r2SCAN meta-GGA predicts that B₄MnTa [P6/mmm, hexagonal] has an E above hull of 50 meV per atom, a cohesion energy of 6.51 eV atom⁻¹, a D(EF) of 0.28 per eV per atom, an unrenormalised electronic heat capacity coefficient of 3.96 mJ/(mol K²), a theoretical density of 9.02 g/cm³ and a heat of formation with spin-orbit effects included of -0.514 eV atom⁻¹.

r2SCAN meta-GGA predicts that CLu₂Tl [P6₃/mmc, hexagonal] has an E above hull of 0.0 meV per atom, a cohesion energy of 5.15 eV atom⁻¹, a D(EF) of 0.38 per eV per atom, an unrenormalised electronic heat capacity coefficient of 3.60 mJ/(mol K²), a theoretical density of 11.2 g/cm³ and a heat of formation with spin-orbit effects included of -0.594 eV atom⁻¹.

r2SCAN, quasi-harmonic to first order, at constant pressure, with the electrons' part, if any gives AgInS2 [R-3m] a r2SCAN isobaric heat capacity at room temperature of 98.8 J/(mol K).

PBEsol+DMFT predicts that Mg2Nb2Sc [I4/mmm] has an electronic specific-heat coefficient γ of 9.895 mJ/(mol K²).

r2SCAN meta-GGA gives Rb2B12H12 [Fm-3] a S_vib(50 K) of 42 J/(mol K), a S_vib(100 K) of 96 J/(mol K), a S_vib(200 K) of 174 J/(mol K), a S_vib(298 K) of 252 J/(mol K), a S_vib(600 K) of 494 J/(mol K) and a S_vib(1000 K) of 744 J/(mol K).

r2SCAN meta-GGA predicts that N₆PZr₃ [Cmc2₁, orthorhombic] has an E above hull of 72 meV per atom, a cohesion energy of 6.29 eV atom⁻¹, a D(EF) of 0.11 per eV per atom, an unrenormalised electronic heat capacity coefficient of 2.5 mJ/(mol K²) and a theoretical density of 5.56 g/cm³.

r2SCAN+rVV10 predicts that K4PaPu3S8 [R-3m] has an E above hull of 2 meV per atom, a cohesion energy of 4.82 eV atom⁻¹, a D(EF) of 0.64 per eV per atom, an unrenormalised electronic heat capacity coefficient of 24.2 mJ/(mol K²), a theoretical density of 5.32 g/cm³ and a heat of formation with spin-orbit effects included of -1.911 eV atom⁻¹.

r2SCAN meta-GGA gives BiSc6O12 [R-3] a S_vib(50 K) of 19 J/(mol K), a S_vib(100 K) of 78 J/(mol K), a S_vib(200 K) of 228 J/(mol K), a S_vib(298 K) of 363 J/(mol K), a S_vib(600 K) of 654 J/(mol K) and a S_vib(1000 K) of 885 J/(mol K).